First-principles data

* tetragonal Ni<sub>8</sub>Nb(100) surface (I4/mmm), t<sub>film</sub> = 7.5 Å: PBEsol+DMFT electronic heat capacity coefficient γ 91.26 mJ/(mol K²)
* tetragonal Ac<sub>3</sub>Cu<sub>2</sub>CmO<sub>8</sub> (P4mm): r2SCAN meta-GGA energy above hull 33 meV/atom, cohesive energy 5.98 eV/atom, states at Fermi level 0.25 per eV per atom, unenhanced Sommerfeld coefficient 0.71 ×10⁻⁴ k_B/K per atom, density 9.31 g/cm³, net moment 0.00 μB per formula unit
* rhombohedral GaCuIrBa (R3m): r2SCAN meta-GGA energy above hull 47 meV/atom, cohesive energy 4.35 eV/atom, states at Fermi level 0.54 per eV per atom, unenhanced Sommerfeld coefficient 5.08 mJ/(mol K²), density 8.39 g/cm³, formation energy with spin-orbit coupling -0.368 eV/atom
* amorphous Nb50La27Al23 oxide: r2SCAN+rVV10 (remark: a learned potential made the glass) vibrational entropy at 300 K 2.38 k_B per atom, zero-point energy 71.0 meV/atom
* monoclinic Bi<sub>2</sub>Sn<sub>6</sub>Ba (C2/m): r2SCAN+rVV10 energy above hull 71 meV/atom, cohesive energy 3.33 eV/atom, states at Fermi level 0.29 per eV per atom, unenhanced Sommerfeld coefficient 6.21 mJ/(mol K²), density 7.44 g/cm³, formation energy with spin-orbit coupling -0.198 eV/atom
* monoclinic Al<sub>5</sub>NiWTi (P2): PBEsol+DMFT electronic heat capacity coefficient γ 13.480 mJ/(mol K²)
* tetragonal InAu<sub>2</sub>Pd (P4/mmm): r2SCAN meta-GGA lowest optical phonon at the zone centre (negative if imaginary) 70.36 cm⁻¹, mean linear thermal expansion coefficient at 300 K 18.59 10⁻⁶/K, mean Grüneisen parameter at 300 K 3.407, heat capacity at constant pressure at 300 K 104.64 J/(mol K), entropy at 298.15 K 190.36 J/(mol K)
* tetragonal Ga<sub>2</sub>InSr<sub>5</sub> (I4/mcm): r2SCAN meta-GGA energy above hull 0.0 meV/atom, cohesive energy 2.56 eV/atom, states at Fermi level 0.59 per eV per atom, unenhanced Sommerfeld coefficient 11.04 mJ/(mol K²), density 3.91 g/cm³
* Mg6PdBi3 (P21/m): r2SCAN+rVV10 energy above hull 141 meV/atom, cohesive energy 2.54 eV/atom, states at Fermi level 0.19 per eV per atom, unenhanced Sommerfeld coefficient 4.4 mJ/(mol K²), density 5.68 g/cm³, formation energy with spin-orbit coupling -0.230 eV/atom
* triclinic InPS<sub>2</sub>Se<sub>2</sub> (P1): DFT (PBEsol) lowest optical phonon at the zone centre (negative if imaginary) 60.06 cm⁻¹, mean linear thermal expansion coefficient at 300 K 15.25 10⁻⁶/K, mean Grüneisen parameter at 300 K 0.630, heat capacity at constant pressure at 300 K 135.30 J/(mol K), entropy at 298.15 K 205.38 J/(mol K)
* trigonal SnTiTe<sub>4</sub> (P3m1), same cell size and shape as ZrSnTe<sub>4</sub>: PBEsol+DMFT electronic heat capacity coefficient γ 6.786 mJ/(mol K²)
* tetragonal Pd<sub>4</sub>Ca<sub>2</sub>Ge<sub>3</sub>Sb (P-4m2): r2SCAN meta-GGA energy above hull 59 meV/atom, cohesive energy 4.17 eV/atom, states at Fermi level 0.44 per eV per atom, unenhanced Sommerfeld coefficient 10.3 mJ/(mol K²), density 7.09 g/cm³, formation energy with spin-orbit coupling -0.690 eV/atom
* rhombohedral TaAgI<sub>6</sub> (R-3), element: Ag: r2SCAN+rVV10, harmonic ratio of the lowest phonon gap's upper edge to its lower (1 if there is no gap) by r2SCAN 1.08, zero-point energy by r2SCAN 15.6 meV per atom, vibrational entropy at 298 K by r2SCAN 412.0 J/(mol K), mean frequency of Ag's vibrations by r2SCAN 55 cm⁻¹, mean force constant of Ag by r2SCAN 24 N/m, root-mean-square displacement of Ag along one axis at 0 K by r2SCAN 0.0606 Å
* orthorhombic Be<sub>7</sub>SiN<sub>6</sub> (Pmm2): r2SCAN, harmonic, at constant volume harmonic heat capacity at 298 K by r2SCAN 175 J/(mol K)
* tetragonal ZnNiHf<sub>2</sub>N (P4/nmm): r2SCAN meta-GGA energy above hull 93 meV/atom, cohesive energy 5.67 eV/atom, states at Fermi level 0.36 per eV per atom, unenhanced Sommerfeld coefficient 4.20 mJ/(mol K²), density 11.95 g/cm³, formation energy with spin-orbit coupling -0.938 eV/atom
* rhombohedral RuRbO<sub>3</sub> (R-3m): PBEsol+DMFT electronic heat capacity coefficient γ 7.475 mJ/(mol K²)
* orthorhombic CoB (Cmcm), shear strain of +3.38% between the [010] and [100] directions: PBEsol+DMFT electronic heat capacity coefficient γ 1.960 mJ/(mol K²) [experimental value: unstrained CoB (Pnma): Sommerfeld coefficient 0.66 mJ/(mol K²)]
* hexagonal AuMn<sub>4</sub>SiC<sub>2</sub> (P-6m2): r2SCAN meta-GGA energy above hull 158 meV/atom, cohesive energy 4.63 eV/atom, states at Fermi level 0.35 per eV per atom, unenhanced Sommerfeld coefficient 6.64 mJ/(mol K²), density 8.57 g/cm³, formation energy with spin-orbit coupling -0.108 eV/atom
* rhombohedral TaBa<sub>3</sub>NaS<sub>6</sub> (R-3c): r2SCAN+rVV10 isochoric heat capacity (50 K) 87 J/(mol K), isochoric heat capacity (100 K) 174 J/(mol K), isochoric heat capacity (200 K) 239 J/(mol K), isochoric heat capacity (298 K) 257 J/(mol K), isochoric heat capacity (600 K) 270 J/(mol K), isochoric heat capacity (1000 K) 273 J/(mol K)
* monoclinic Ni<sub>3</sub>CaP<sub>2</sub> (C2/m): r2SCAN meta-GGA energy above hull 10 meV/atom, cohesive energy 4.63 eV/atom, states at Fermi level 0.54 per eV per atom, unenhanced Sommerfeld coefficient 7.56 mJ/(mol K²), density 5.75 g/cm³
* NbPtAl2 (P4/mmm), -1.5% uniaxial strain along [001]: PBEsol+DMFT electronic heat capacity coefficient γ 5.672 mJ/(mol K²)
* hexagonal Nb<sub>2</sub>SiC (P6<sub>3</sub>/mmc): PBEsol+DMFT electronic heat capacity coefficient γ 3.252 mJ/(mol K²)
* tetragonal In<sub>4</sub>PdZr<sub>3</sub> (P4/mmm): r2SCAN meta-GGA energy above hull 41 meV/atom, cohesive energy 4.32 eV/atom, states at Fermi level 0.45 per eV per atom, unenhanced Sommerfeld coefficient 8.40 mJ/(mol K²), density 8.37 g/cm³
* tetragonal MoWTa<sub>14</sub> (P4/mmm): r2SCAN meta-GGA energy above hull 24 meV/atom, cohesive energy 7.84 eV/atom, states at Fermi level 1.13 per eV per atom, unenhanced Sommerfeld coefficient 42.4 mJ/(mol K²), density 16.49 g/cm³, formation energy with spin-orbit coupling -0.029 eV/atom
* orthorhombic Cu<sub>5</sub>AgS<sub>4</sub> (Pmmn): r2SCAN meta-GGA energy above hull 61 meV/atom, cohesive energy 3.61 eV/atom, states at Fermi level 0.43 per eV per atom, unenhanced Sommerfeld coefficient 10.1 mJ/(mol K²), density 5.24 g/cm³
* tetragonal Cu<sub>3</sub>CoCd<sub>4</sub> (P4/mmm): PBEsol+DMFT electronic heat capacity coefficient γ 23.224 mJ/(mol K²)
* hexagonal Sn<sub>2</sub>Ni<sub>4</sub>YLa (P-6m2): r2SCAN meta-GGA energy above hull 71 meV/atom, cohesive energy 4.62 eV/atom, states at Fermi level 0.68 per eV per atom, unenhanced Sommerfeld coefficient 12.88 mJ/(mol K²), density 7.71 g/cm³, formation energy with spin-orbit coupling -0.471 eV/atom
* tetragonal V<sub>5</sub>SiB<sub>2</sub> (I4/mcm): r2SCAN meta-GGA energy above hull 0.0 meV/atom, cohesive energy 5.81 eV/atom, states at Fermi level 0.42 per eV per atom, unenhanced Sommerfeld coefficient 7.84 mJ/(mol K²), density 5.71 g/cm³
* V2PtC (P63/mmc): r2SCAN meta-GGA energy above hull 21 meV/atom, cohesive energy 6.30 eV/atom, states at Fermi level 0.56 per eV per atom, unenhanced Sommerfeld coefficient 5.32 mJ/(mol K²), density 10.96 g/cm³, formation energy with spin-orbit coupling -0.637 eV/atom
* monoclinic BaNaBO<sub>3</sub> (C2/m): r2SCAN meta-GGA vibrational entropy (50 K) 11.4 J/(mol K), vibrational entropy (100 K) 40.2 J/(mol K), vibrational entropy (200 K) 94.2 J/(mol K), vibrational entropy (298 K) 134.4 J/(mol K), vibrational entropy (600 K) 219.0 J/(mol K), vibrational entropy (1000 K) 289.2 J/(mol K)
* monoclinic Ga<sub>3</sub>Rh<sub>2</sub>Sc<sub>2</sub> (C2/m): r2SCAN meta-GGA energy above hull 54 meV/atom, cohesive energy 4.77 eV/atom, states at Fermi level 0.46 per eV per atom, unenhanced Sommerfeld coefficient 7.56 mJ/(mol K²), density 7.17 g/cm³
* monoclinic TiAl<sub>4</sub>O<sub>8</sub> (C2/m): r2SCAN meta-GGA volume at 300 K 10.27 Å³/atom, density at 300 K 3.53 g/cm³, static bulk modulus 179 GPa, bulk modulus at 0 K 175 GPa, bulk modulus at 300 K 174 GPa, heat capacity at constant pressure at 300 K 216 J/(mol K)